Computed values

Task: estimate the DFT-r2SCAN result for TlBr2I (P63/mmc).
Answer: energy of formation -0.65 eV per atom